Zn2Sn2SbP3 (space group No. 5)
functional: r²SCAN+rVV10
vibrational entropy (50 K): 33.6 J/(mol K)
vibrational entropy (100 K): 91.2 J/(mol K)
vibrational entropy (200 K): 188.8 J/(mol K)
vibrational entropy (298 K): 258.4 J/(mol K)
vibrational entropy (600 K): 391.2 J/(mol K)
vibrational entropy (1000 K): 491.2 J/(mol K)

YPdRuO6 (space group No. 11)
functional: a learned potential, harmonic, at constant volume, without any electrons' part, on a structure that the potential relaxed and DFT didn't
harmonic heat capacity at 298 K by a learned potential: 167.4 J/(mol K)

SrNbP (space group P4/nmm)
functional: r²SCAN+rVV10
energy above hull: 101 meV/atom
cohesive energy: 5.02 eV/atom
states at Fermi level: 0.24 per eV per atom
unenhanced Sommerfeld coefficient: 1.74 mJ/(mol K²)
density: 4.50 g/cm³

Rh3Ir (space group No. 221)
functional: PBEsol+DMFT
electronic heat capacity coefficient γ: 14.004 mJ/(mol K²)

ZrRuB4 (space group No. 55)
functional: DFT (r2SCAN)
energy above hull: 33 meV/atom
cohesive energy: 6.78 eV/atom
states at Fermi level: 0.24 per eV per atom
unenhanced Sommerfeld coefficient: 3.42 mJ/(mol K²)
density: 6.86 g/cm³

AgCu4CoSn2 (space group No. 25), +2% biaxial strain parallel to (010), zero out-of-plane strain
functional: PBEsol+DMFT
electronic heat capacity coefficient γ: 32.272 mJ/(mol K²)

Sc5Ir2 (space group No. 15)
functional: DFT (r2SCAN)
energy above hull: 37 meV/atom
cohesive energy: 5.65 eV/atom
states at Fermi level: 0.87 per eV per atom
unenhanced Sommerfeld coefficient: 14.35 mJ/(mol K²)
density: 6.82 g/cm³
formation energy with spin-orbit coupling: -0.739 eV/atom

Bi4MgTe7 (space group P-3m1)
functional: r²SCAN+rVV10
vibrational entropy (50 K): 121 J/(mol K)
vibrational entropy (100 K): 275 J/(mol K)
vibrational entropy (200 K): 466 J/(mol K)
vibrational entropy (298 K): 582 J/(mol K)
vibrational entropy (600 K): 788 J/(mol K)
vibrational entropy (1000 K): 941 J/(mol K)